Calculated properties

Task: estimate the r2SCAN meta-GGA result for Nb12CrAl5C6 (P-62m).
Answer: calculated band gap 0.00 eV

Q: What does r2SCAN+rVV10 give for C8H34Co4N4O18P6 (P-1)?
A: The calculated band gap is 2.35 eV.